First-principles data

formula & symmetry & system & theory & remark & result \\
\hline
GaAlN2 & I-42d & holes & r2SCAN + SOC & - & highest power factor over relaxation time (300 K) 30 ×10¹⁰ W/(m K² s); highest power factor over relaxation time (600 K) 77 ×10¹⁰ W/(m K² s); highest power factor over relaxation time (900 K) 120 ×10¹⁰ W/(m K² s) \\
monoclinic MgHgO$_2$ & C2/c, No. 15 & p-type carriers & r2SCAN + SOC & - & highest power factor over relaxation time (300 K) 18 ×10¹⁰ W/(m K² s); highest power factor over relaxation time (600 K) 44 ×10¹⁰ W/(m K² s); highest power factor over relaxation time (900 K) 62 ×10¹⁰ W/(m K² s) \\
AgCu2PSe4 & I-42m & holes & HSE06 + SOC & - & highest power factor over relaxation time (with a coefficient of at least 100 microvolt per K, 300 K) 15 ×10¹⁰ W/(m K² s) \\
orthorhombic CsAgCl$_2$ & - & electrons as charge carriers & HSE06 + SOC & - & highest power factor over relaxation time (300 K) 2.6 ×10¹⁰ W/(m K² s); highest power factor over relaxation time (600 K) 7.0 ×10¹⁰ W/(m K² s); highest power factor over relaxation time (900 K) 12 ×10¹⁰ W/(m K² s) \\
trigonal LaPdSbO$_6$ & P-31c, No. 163 & p-type carriers & r2SCAN + SOC & The holes are so heavy that they may hop rather than move in bands, which the calculation assumes & highest power factor over relaxation time (300 K) 15 ×10¹⁰ W/(m K² s); highest power factor over relaxation time (600 K) 17 ×10¹⁰ W/(m K² s); highest power factor over relaxation time (900 K) 18 ×10¹⁰ W/(m K² s) \\
orthorhombic GeAsSe & Pnna, No. 52 & electrons as charge carriers & r2SCAN + SOC & - & highest power factor over relaxation time (300 K) 16 ×10¹⁰ W/(m K² s); highest power factor over relaxation time (600 K) 35 ×10¹⁰ W/(m K² s); highest power factor over relaxation time (900 K) 43 ×10¹⁰ W/(m K² s) \\
TlInS2-III & P63/mmc & electrons & r2SCAN + SOC & The undoped crystal's own electrons and holes change the coefficient by 10 μV/K or more up to 10¹⁸ per cm³ at 600 K and up to 10¹⁹ at 900 K, and the second set's often at heavier doping and lower temperature too. Those values hang on the gap, and on giving electrons and holes the same relaxation time. r2SCAN usually makes a gap too narrow. HSE06 gives these bands a gap of 0.82 eV & highest power factor over relaxation time (with a coefficient of at least 100 microvolt per K, 900 K) 21 ×10¹⁰ W/(m K² s) \\
monoclinic discandium trisulfide & C2/m, No. 12 & electrons as charge carriers & r2SCAN + SOC & - & highest power factor over relaxation time (300 K) 12 ×10¹⁰ W/(m K² s); highest power factor over relaxation time (600 K) 31 ×10¹⁰ W/(m K² s); highest power factor over relaxation time (900 K) 48 ×10¹⁰ W/(m K² s) \\
monoclinic germanium(II) sulfide & P2$_1$/m, No. 11 & p-type carriers & HSE06 + SOC & - & highest power factor over relaxation time (300 K) 15 ×10¹⁰ W/(m K² s); highest power factor over relaxation time (600 K) 45 ×10¹⁰ W/(m K² s); highest power factor over relaxation time (900 K) 77 ×10¹⁰ W/(m K² s) \\
BeCdGe2As4 & I-4 & holes & r2SCAN + SOC & The undoped crystal's own electrons and holes change the coefficient by 10 μV/K or more up to 10¹⁸ per cm³ at 600 K and up to 10¹⁹ at 900 K, and the second set's often at heavier doping and lower temperature too. Those values hang on the gap, and on giving electrons and holes the same relaxation time. r2SCAN usually makes a gap too narrow. HSE06 gives these bands a gap of 0.91 eV & highest power factor over relaxation time (with a coefficient of at least 100 microvolt per K, 300 K) 6.5 ×10¹⁰ W/(m K² s); highest power factor over relaxation time (with a coefficient of at least 100 microvolt per K, 600 K) 30 ×10¹⁰ W/(m K² s) \\
MoSBr & F-43m & holes & r2SCAN + SOC & The undoped crystal's own electrons and holes change the coefficient by 10 μV/K or more up to 10¹⁸ per cm³ at 600 K and up to 10²⁰ at 900 K, and the second set's often at heavier doping and lower temperature too. Those values, of which some even have their sign reversed, hang on the gap, and on giving electrons and holes the same relaxation time. r2SCAN usually makes a gap too narrow. HSE06 gives these bands a gap of 1.72 eV; The holes are so heavy that they may hop rather than move in bands, which the calculation assumes & highest power factor over relaxation time (300 K) 5.4 ×10¹⁰ W/(m K² s); highest power factor over relaxation time (600 K) 5.6 ×10¹⁰ W/(m K² s); highest power factor over relaxation time (900 K) 6.0 ×10¹⁰ W/(m K² s) \\
ErP & Fm-3m & holes & r2SCAN + SOC & The undoped crystal's own electrons and holes change the coefficient by 10 μV/K or more up to 10²⁰ per cm³ at 300 K, up to 10²¹ at 600 K and up to 10²¹ at 900 K, and the second set's often at heavier doping and lower temperature too. Those values, of which some even have their sign reversed, hang on the overlap, and on giving electrons and holes the same relaxation time. r2SCAN can close a real gap. In the DFT code and without spin-orbit coupling, HSE06 gives these bands no gap & highest power factor over relaxation time (300 K) 0.69 ×10¹⁰ W/(m K² s); highest power factor over relaxation time (600 K) 3.0 ×10¹⁰ W/(m K² s); highest power factor over relaxation time (900 K) 6.3 ×10¹⁰ W/(m K² s) \\
triclinic C$_{11}$H$_{16}$N$_2$O$_6$Zn & P1, No. 1 & electrons as charge carriers & r2SCAN + SOC & The electrons are so heavy that they may hop rather than move in bands, which the calculation assumes & highest power factor over relaxation time (300 K) 5.9 ×10¹⁰ W/(m K² s); highest power factor over relaxation time (600 K) 4.8 ×10¹⁰ W/(m K² s); highest power factor over relaxation time (900 K) 3.8 ×10¹⁰ W/(m K² s) \\
cubic dicalcium nitride hydride & Fd-3m, No. 227 & electrons as charge carriers & HSE06 + SOC & - & highest power factor over relaxation time (with a coefficient of at least 100 microvolt per K, 600 K) 16 ×10¹⁰ W/(m K² s) \\
Ba(OH)I & Pnma & holes & HSE06 + SOC & - & highest power factor over relaxation time (300 K) 11 ×10¹⁰ W/(m K² s); highest power factor over relaxation time (600 K) 25 ×10¹⁰ W/(m K² s); highest power factor over relaxation time (900 K) 33 ×10¹⁰ W/(m K² s) \\
Sr3In4Pb & Cmcm & electrons & HSE06 + SOC & - & highest power factor over relaxation time (300 K) 0.78 ×10¹⁰ W/(m K² s); highest power factor over relaxation time (600 K) 2.1 ×10¹⁰ W/(m K² s); highest power factor over relaxation time (900 K) 2.4 ×10¹⁰ W/(m K² s) \\
In2(C2O4)(SeO3)2·4H2O & P-1 & electrons & r2SCAN + SOC & The electrons are so heavy that they may hop rather than move in bands, which the calculation assumes & highest power factor over relaxation time (300 K) 5.1 ×10¹⁰ W/(m K² s); highest power factor over relaxation time (600 K) 4.9 ×10¹⁰ W/(m K² s); highest power factor over relaxation time (900 K) 3.9 ×10¹⁰ W/(m K² s) \\
chalcopyrite ZnGeP2 & I-42d & holes & r2SCAN + SOC & - & highest power factor over relaxation time (with a coefficient of at least 100 microvolt per K, 300 K) 14 ×10¹⁰ W/(m K² s) \\
tetragonal Zr$_2$TiPd$_4$Sb$_4$ & I-42m, No. 121 & p-type carriers & HSE06 + SOC & - & highest power factor over relaxation time (300 K) 10 ×10¹⁰ W/(m K² s); highest power factor over relaxation time (600 K) 29 ×10¹⁰ W/(m K² s); highest power factor over relaxation time (900 K) 47 ×10¹⁰ W/(m K² s) \\
orthorhombic rubidium cadmium tribromide & Pnma, No. 62 & electrons as charge carriers & HSE06 + SOC & - & highest power factor over relaxation time (300 K) 2.4 ×10¹⁰ W/(m K² s); highest power factor over relaxation time (600 K) 6.4 ×10¹⁰ W/(m K² s); highest power factor over relaxation time (900 K) 11 ×10¹⁰ W/(m K² s) \\
rhombohedral Bi$_3$Mg$_2$Sb$_3$O$_{14}$ & R-3m, No. 166 & p-type carriers & HSE06 + SOC & - & highest power factor over relaxation time (300 K) 12 ×10¹⁰ W/(m K² s); highest power factor over relaxation time (600 K) 16 ×10¹⁰ W/(m K² s); highest power factor over relaxation time (900 K) 17 ×10¹⁰ W/(m K² s) \\
ZnSnF4 & P-1 & electrons & HSE06 + SOC & - & highest power factor over relaxation time (with a coefficient of at least 100 microvolt per K, 300 K) 3.8 ×10¹⁰ W/(m K² s); highest power factor over relaxation time (with a coefficient of at least 100 microvolt per K, 600 K) 12 ×10¹⁰ W/(m K² s) \\
hexagonal GeNb$_3$S$_6$ & P6$_3$/mcm, No. 193 & p-type carriers & HSE06 + SOC & - & highest power factor over relaxation time (300 K) 1.5 ×10¹⁰ W/(m K² s); highest power factor over relaxation time (600 K) 5.8 ×10¹⁰ W/(m K² s); highest power factor over relaxation time (900 K) 12 ×10¹⁰ W/(m K² s) \\
Ba2LuBiO6 & R-3 & electrons & HSE06 + SOC & - & highest power factor over relaxation time (300 K) 6.2 ×10¹⁰ W/(m K² s); highest power factor over relaxation time (600 K) 21 ×10¹⁰ W/(m K² s); highest power factor over relaxation time (900 K) 37 ×10¹⁰ W/(m K² s) \\